Calculated properties

Task: estimate the r2SCAN+rVV10 result for GdI6Y in C2, monoclinic.
Answer: hole density-of-states effective mass 1.5 m₀, effective density of states at the valence band edge at room temperature 4.8e+19 cm⁻³, splitting between the top valence band and the next same-spin band 0.02 eV and energy offset to the valence-band maximum of the other spin channel 0.06 eV

Q: What does r2SCAN+rVV10 give for Cl2O2Pb4S in C2/m, monoclinic?
A: The hole density-of-states effective mass is 1.2 m₀, the effective density of states at the valence band edge at room temperature is 3.4e+19 cm⁻³ and the energy spacing of the two uppermost valence bands is 0.79 eV.

Task: estimate the r2SCAN+rVV10 result for C4H17N2O12P3Zn2 in Pc, monoclinic.
Answer: hole density-of-states effective mass 12 m₀, effective density of states at the valence band edge at room temperature 1.1e+21 cm⁻³ and energy spacing of the two uppermost valence bands 0.00 eV

Q: What does r2SCAN+rVV10 give for I2S2SmY in Pmm2, orthorhombic?
A: The hole density-of-states effective mass is 1.8 m₀, the effective density of states at the valence band edge at room temperature is 6.1e+19 cm⁻³ and the energy spacing of the two uppermost valence bands is 0.04 eV.

Task: estimate the r2SCAN+rVV10 result for CmBr3 in Cmcm, orthorhombic.
Answer: hole density-of-states effective mass 1.7 m₀, effective density of states at the valence band edge at room temperature 5.8e+19 cm⁻³ and splitting between the top valence band and the next same-spin band 0.20 eV

Q: What does r2SCAN+rVV10 give for gallium(II) selenide in C2/m, monoclinic?
A: The hole density-of-states effective mass is 0.60 m₀, the effective density of states at the valence band edge at room temperature is 1.2e+19 cm⁻³ and the energy spacing of the two uppermost valence bands is 1.07 eV.

Task: estimate the r2SCAN+rVV10 result for RuOF2 in Pca21.
Answer: hole density-of-states effective mass 8.8 m₀, effective density of states at the valence band edge at room temperature 6.6e+20 cm⁻³ and splitting between the top valence band and the next same-spin band 0.01 eV

Q: What does r2SCAN+rVV10 give for PbTiO3 in C2/m?
A: The hole density-of-states effective mass is 4.5 m₀, the effective density of states at the valence band edge at room temperature is 2.4e+20 cm⁻³ and the energy spacing of the two uppermost valence bands is 0.15 eV.

Q: What does r2SCAN+rVV10 give for Br6InSb in C2, monoclinic?
A: The hole density-of-states effective mass is 3.7 m₀, the effective density of states at the valence band edge at room temperature is 1.8e+20 cm⁻³ and the energy spacing of the two uppermost valence bands is 0.86 eV.

Task: estimate the r2SCAN+rVV10 result for CaF10Te2 in C2/c, monoclinic.
Answer: hole density-of-states effective mass 6.1 m₀, effective density of states at the valence band edge at room temperature 3.8e+20 cm⁻³ and energy spacing of the two uppermost valence bands 0.00 eV

Q: What does r2SCAN+rVV10 give for AsCuS2 in Pnma, orthorhombic?
A: The hole density-of-states effective mass is 2.0 m₀, the effective density of states at the valence band edge at room temperature is 7.3e+19 cm⁻³ and the energy spacing of the two uppermost valence bands is 0.00 eV.

Task: estimate the r2SCAN+rVV10 result for C26H22Ag2F14O4S2 in P-1, triclinic.
Answer: hole density-of-states effective mass 2.7 m₀, effective density of states at the valence band edge at room temperature 1.1e+20 cm⁻³ and energy spacing of the two uppermost valence bands 0.17 eV

Q: What does r2SCAN+rVV10 give for magnesium amidoborane monoammoniate in P21/c, monoclinic?
A: The hole density-of-states effective mass is 7.3 m₀, the effective density of states at the valence band edge at room temperature is 5e+20 cm⁻³ and the energy spacing of the two uppermost valence bands is 0.00 eV.

Q: What does r2SCAN+rVV10 give for In3SbSe6 in P21/m, monoclinic?
A: The hole density-of-states effective mass is 2.2 m₀, the effective density of states at the valence band edge at room temperature is 8.4e+19 cm⁻³ and the energy spacing of the two uppermost valence bands is 0.08 eV.

Q: What does r2SCAN+rVV10 give for F7In3Zr in P1, triclinic?
A: The hole density-of-states effective mass is 1.3 m₀, the effective density of states at the valence band edge at room temperature is 3.9e+19 cm⁻³ and the energy spacing of the two uppermost valence bands is 0.77 eV.